Computed values

## Cs2Hg2P2Se6 (C2/m)
r²SCAN+rVV10 results
field gradient Vzz (Cs): 2.95 ×10²¹ V/m²
field gradient's asymmetry (Cs): 0.45
quadrupole coupling size (Cs): 0.244 MHz
highest NQR line (Cs): 0.051 MHz
field gradient Vzz (P): -1.65 ×10²¹ V/m²
field gradient's asymmetry (P): 0.11

## Ga4 Ni5 Sr2 (Fmmm)
r²SCAN results
field gradient Vzz (Sr): -4.86 ×10²¹ V/m²
field gradient's asymmetry (Sr): 0.80
quadrupole coupling size (Sr): 35.8 MHz
highest NQR line (Sr): 5.65 MHz
field gradient Vzz (Ga): -8.28 ×10²¹ V/m²
field gradient's asymmetry (Ga): 0.43

## B2 Mg1 Ni3 (P6422)
r²SCAN results
field gradient Vzz (Mg): -1.24 ×10²¹ V/m²
field gradient's asymmetry (Mg): 0.31
quadrupole coupling size (Mg): 5.98 MHz
highest NQR line (Mg): 1.76 MHz
field gradient Vzz (B): 0.64 ×10²¹ V/m²
field gradient's asymmetry (B): 0.86

## Y6C2OS3 (C2/m)
r²SCAN results
field gradient Vzz (C): 0.15 ×10²¹ V/m²
field gradient's asymmetry (C): 0.03
field gradient Vzz (O): 0.07 ×10²¹ V/m²
field gradient's asymmetry (O): 0.51
quadrupole coupling size (O): 0.046 MHz
highest NQR line (O): 0.013 MHz

## Au3 Rh1 Zn7 (Cmcm)
r²SCAN results
field gradient Vzz (Rh): -9.41 ×10²¹ V/m²
field gradient's asymmetry (Rh): 0.43

## Bi1 I6 Li2 Rb1 (R-3)
r²SCAN+rVV10 results
field gradient Vzz (Rb): -2.56 ×10²¹ V/m²
field gradient's asymmetry (Rb): 0.00
quadrupole coupling size (Rb): 8.25 MHz
highest NQR line (Rb): 4.12 MHz
field gradient Vzz (Li): 0.00 ×10²¹ V/m²
field gradient Vzz (Bi): -0.96 ×10²¹ V/m²

## Cl1 O3 Sb1 Te1 (Pnma)
r²SCAN+rVV10 results
field gradient Vzz (Cl): -2.99 ×10²¹ V/m²
field gradient's asymmetry (Cl): 0.03
quadrupole coupling size (Cl): 5.91 MHz
highest NQR line (Cl): 2.95 MHz

## SnF4 (tin(IV) fluoride) (I41/a)
r²SCAN results
field gradient Vzz (Sn): 3.72 ×10²¹ V/m²
field gradient's asymmetry (Sn): 0.00
field gradient Vzz (F): 12.3 ×10²¹ V/m²
field gradient's asymmetry (F): 0.60

## Ba3AgAu2 (Cmmm)
r²SCAN results
field gradient Vzz (Ag): 1.64 ×10²¹ V/m²
field gradient's asymmetry (Ag): 0.36

## La2Ir2AsPO2 (P4mm)
r²SCAN results
field gradient Vzz (As): -5.69 ×10²¹ V/m²
field gradient's asymmetry (As): 0.00
quadrupole coupling size (As): 42.8 MHz
highest NQR line (As): 21.4 MHz
field gradient Vzz (P): -4.29 ×10²¹ V/m²
field gradient's asymmetry (P): 0.00

## Ca2 Cu4 Ga1 Zn3 (P-4m2)
r²SCAN results
field gradient Vzz (Ca): 0.79 ×10²¹ V/m²
field gradient's asymmetry (Ca): 0.26
quadrupole coupling size (Ca): 0.776 MHz
highest NQR line (Ca): 0.165 MHz
field gradient Vzz (Ga): -2.18 ×10²¹ V/m²
field gradient's asymmetry (Ga): 0.00

## As2 Na8 Se1 (C2/m)
r²SCAN+rVV10 results
field gradient Vzz (As): -3.45 ×10²¹ V/m²
field gradient's asymmetry (As): 0.78
quadrupole coupling size (As): 26.0 MHz
highest NQR line (As): 14.2 MHz
field gradient Vzz (Se): -1.64 ×10²¹ V/m²
field gradient's asymmetry (Se): 0.77

## Ag4 Au3 Sn2 (C2/m)
r²SCAN results
field gradient Vzz (Sn): 1.05 ×10²¹ V/m²

## Co1 Ge4 La2 Rh1 (Amm2)
r²SCAN results
field gradient Vzz (Co): -1.44 ×10²¹ V/m²
field gradient's asymmetry (Co): 0.62
quadrupole coupling size (Co): 14.6 MHz
highest NQR line (Co): 3.00 MHz
field gradient Vzz (Rh): -3.73 ×10²¹ V/m²
field gradient's asymmetry (Rh): 0.22

## Mo1 Ni4 Pt3 (Immm)
r²SCAN results
field gradient Vzz (Mo): -1.86 ×10²¹ V/m²
quadrupole coupling size (Mo): 0.992 MHz
highest NQR line (Mo): 0.272 MHz

## Ga1 Pd1 Y1 (Pnma)
r²SCAN results
field gradient Vzz (Y): 1.96 ×10²¹ V/m²
field gradient's asymmetry (Y): 0.63
field gradient Vzz (Ga): 7.01 ×10²¹ V/m²
field gradient's asymmetry (Ga): 0.06
quadrupole coupling size (Ga): 29.0 MHz
highest NQR line (Ga): 14.5 MHz